Simulation summary

Al$_3$Au$_5$Ca$_2$ (Cmc2$_1$, no. 36) was studied in DFT (r2SCAN), where its Fermi-level DOS including spin-orbit effects equals 0.37 per eV per atom.

Ir3Zn8 (C2/m) was studied in DFT (r2SCAN), where its Fermi-level DOS including spin-orbit effects equals 0.25 per eV per atom and its cohesive energy including spin-orbit coupling equals 3.04 eV/atom.

IrMnCr$_2$N (Pmm2, no. 25) was studied in DFT (r2SCAN), where its Fermi-level DOS including spin-orbit effects equals 0.79 per eV per atom and its cohesive energy including spin-orbit coupling equals 4.68 eV/atom.

Within r²SCAN+rVV10, Bi$_3$PdBa$_2$ (Pmm2, no. 25) is found to have a Fermi-level DOS including spin-orbit effects of 0.38 per eV per atom.

Within DFT (r2SCAN), ZnAu$_3$Mg$_2$ (P4/mmm, no. 123) is found to have a Fermi-level DOS including spin-orbit effects of 0.25 per eV per atom.

Within r²SCAN+rVV10, RuMnSb$_6$ (C2/m, no. 12) is found to have a Fermi-level DOS including spin-orbit effects of 0.03 per eV per atom.

Within DFT (r2SCAN), Ca2Pt3ZnAl4 (P-4m2) is found to have a Fermi-level DOS including spin-orbit effects of 0.48 per eV per atom and a cohesive energy including spin-orbit coupling of 4.45 eV/atom.

Co$_2$NiTe$_4$ (C2/m, no. 12) was studied in DFT (r2SCAN), where its Fermi-level DOS including spin-orbit effects equals 0.37 per eV per atom.